Computed values

At the r2SCAN+rVV10 level, trigonal CdS2O6F2 (space group No. 147) shows a volume of the conventional unit cell (Z = 1) of 157.0 Å³ and a volume per atom of 14.27 Å³.
According to DFT-r2SCAN, monoclinic Ge2SeTe (space group No. 8) has a cell volume (8 atoms) of 206.7 Å³.
According to DFT-r2SCAN, tetragonal Pd4CoNb (space group No. 129) has a cell volume (Z = 2) of 176.0 Å³.
At the DFT-r2SCAN level, rhombohedral SnSc2As (space group No. 166) shows a unit-cell volume (hexagonal axes) of 272.7 Å³ and a number of formula units Z of 3.
According to r2SCAN+rVV10, orthorhombic ScYLu2C3 (space group No. 17) has a cell volume V (Z = 4) of 435.7 Å³ and a volume per atom of 15.56 Å³.
According to DFT-PBEsol, orthorhombic Ba2GeO4 (space group No. 40) has a unit cell volume of 491.4 Å³ and a number of formula units Z of 4.
According to MACE-MPA-0 (machine-learned potential), RhPt3 (space group P4/mmm) has a unit-cell volume of 61.21 Å³ and a number of formula units Z of 1.
At the DFT-PBEsol level, hexagonal Ir3V3Ge2Si (space group No. 189) shows a volume of the conventional unit cell (Z = 1) of 127.8 Å³.
At the DFT-PBEsol level, orthorhombic CuScCaS3 (space group No. 63) shows a conventional cell volume (24 atoms) of 438.3 Å³.
According to r2SCAN+rVV10, rhombohedral Pb2SBr2 (space group No. 166) has a unit cell volume (hexagonal axes) of 468.6 Å³ and a number of formula units Z of 3.
According to DFT-r2SCAN, monoclinic Mn2BaN2 (space group No. 11) has a conventional cell volume (10 atoms) of 153.0 Å³ and a volume per atom of 15.30 Å³.
At the rev-vdW-DF2 level, trigonal In3Pd2 (space group No. 164) shows a volume of the conventional unit cell (5 atoms) of 100.9 Å³ and a volume per atom of 20.18 Å³.